Computed values

compound  space group  method  result
BiAgCa₂Se₄  P2/m  optPBE-vdW  unit cell volume 212.0 Å³; number of formula units Z 1
InSb3Se6  P21/m  r2SCAN+rVV10  unit cell volume (Z = 2) 551.2 Å³
Hg₂NaSr  Fm3̄m  DFT-PBE  unit cell volume (16 atoms) 475.0 Å³
V₃IrO₆  R3m  DFT-PBE  unit cell volume (hexagonal axes) 630.6 Å³; number of formula units Z 3
double perovskite Ba2ScTaO6  Fm-3m  hybrid DFT (HSE06)  unit cell volume (40 atoms) 555.6 Å³
Sn2GeSi  Cm  DFT-PBE  unit cell volume (8 atoms) 231.6 Å³
InGa3As4  I-42m  r2SCAN+D4+SOC  unit cell volume 380.7 Å³; number of formula units Z 2
L12 Ir₃Nb  -  SevenNet-l3i5 (machine-learned potential)  unit cell volume (Z = 1) 60.77 Å³; volume per atom 15.19 Å³